{"compound": "Mg3V2O8", "space_group": "Cmce, orthorhombic", "system": "biaxial ε_∥ = -0.5%, (001) plane", "measured": "unstrained Mg3V2O8 (Cmce): optical gap 3.85 eV (fundamental absorption boundary, optical absorption)", "method": "DFT-HSE06", "computed E_gap [eV]": 5.11}
{"compound": "LiBa2NpS6", "space_group": "C2/m, monoclinic", "method": "r2SCAN+rVV10", "density of states at the Fermi level with spin-orbit coupling [per eV per atom]": 0.47}
{"compound": "Cu(SCN)2", "space_group": "P-1, triclinic", "method": "GW (G0W0@r2SCAN)", "VBM quasiparticle weight Z": 0.70, "QP weight at the CBM": 0.67}
{"compound": "δ-GaSe", "space_group": "P6_3mc, hexagonal", "system": "at T = 300 K", "method": "r2SCAN+rVV10", "cubic anharmonic force as a percentage of the harmonic force at classical thermal displacements": 17, "percent of heat-carrying phonon scattering due to four-phonon processes": 9, "percentage contribution of tunneling to thermal conductivity": 0.00}
{"compound": "CaSc2HfO6", "space_group": "R3, rhombohedral", "method": "DFT-r2SCAN", "computed minimum direct band gap [eV]": 5.13, "computed fundamental gap including spin–orbit effects [eV]": 5.04}
{"compound": "Os4Rh5", "space_group": "I4/mmm, tetragonal", "system": "with the lattice vectors of Os4Pt5", "method": "DFT-PBEsol", "c33 [GPa]": 439.5, "c44 [GPa]": 206.3, "Poisson's ratio (Hill)": 0.220, "v_L (polycrystal) [km/s]": 5.423, "transverse elastic wave velocity in the polycrystal [km/s]": 3.249, "θ_D^el [K]": 438.4}
{"compound": "SrCa2Sb2", "space_group": "P-3m1, trigonal", "method": "r2SCAN+rVV10", "distance to the convex hull [meV per atom]": 0.0, "cohesive energy [eV/atom]": 3.64, "mass per unit volume [g/cm³]": 3.80, "E_form (SOC) [eV/atom]": -1.244}
{"compound": "KCrV2O7", "space_group": "P2/c, monoclinic", "system": "at T = 300 K", "method": "r2SCAN+U", "frequency at 50% cumulative lattice thermal conductivity [cm-1]": 70, "frequency at 90% cumulative lattice thermal conductivity [cm-1]": 308}